First-principles data

Bi3GaS6 (Cmc2_1), Bi-on-Ga antisite | r2SCAN+rVV10 with HSE06 band edges (remark: further charges may be stable) | zero-phonon energy for electron capture at a centre of charge +1 1.49 eV | Franck–Condon relaxation energy on electron trapping by the +1 charge state 0.36 eV | average phonon energy for electron capture in charge state +1 31 meV | lower bound on the Huang–Rhys factor S for electron capture in charge state +1 11.7 | classical barrier height Eb for radiationless electron capture at defect charge +1 0.90 eV | peak emission energy Eem for electron capture at charge +1 (if radiative) 1.13 eV
interface of GaP0.1875As0.8125 with Al0.25Ga0.75As0.5625P0.4375 grown on Al0.1875Ga0.8125As(001) | HSE06 + spin-orbit coupling | CBO (Al0.25Ga0.75As0.5625P0.4375 − GaP0.1875As0.8125) 0.142 eV | VBO (GaP0.1875As0.8125 − Al0.25Ga0.75As0.5625P0.4375) 0.221 eV | calculated band gap Eg of GaP0.1875As0.8125 1.451 eV | calculated band gap Eg of Al0.25Ga0.75As0.5625P0.4375 1.814 eV
ordered CaSe0.2S0.8 (C2/m), S vacancy defect, Wyckoff position 4i (0.4, 0, 0.1), at the chemical potential limit that most favours the defect | r2SCAN with HSE06 band edges (remark: further charges may be stable) | charge-state +2 formation energy (EF at the VB maximum) -3.71 eV | charge-state +1 formation energy (EF at the VB maximum) -2.16 eV | charge-state 0 formation energy (EF at the VB maximum) 0.49 eV
VP2O7 (C2/c), at T = 600 K | r2SCAN+U | phonon frequency below which 50% of the heat is carried 73 cm⁻¹ | phonon frequency below which 90% of the heat is carried 527 cm⁻¹
Zr2Co5GaB2 (P4/mbm) | r2SCAN | average volume per atom 11 Å^3/atom
Cr3NAs (I4/mcm), (100) surface, 10.5 Å film | r2SCAN (remark: doubtful: the cells may be in different spin or electronic states, so their differences needn't come from the stated change) | average DOS within approximately ±0.2 eV of the Fermi level 0.370 states/eV per atom | spin polarization around the Fermi energy 62.46 % | largest local magnetic moment (spin contribution) 2.926 μB
CaNi3Si2 (C2/m) | r2SCAN | electron occupation of the 3d subshell per nickel atom 8.9 | normalized first moment of the occupied Ni 3d projected density of states about EF -2.25 eV | electron occupation of the 3p subshell per silicon atom 3.3 | normalized first moment of the occupied Si 3p projected density of states about EF -3.68 eV
DyRh3Si2 (P6/mmm) | r2SCAN | imaginary part of the dielectric constant due to interband transitions at 3 eV 8.9 | imaginary part of the dielectric constant due to interband transitions at 5 eV 6.9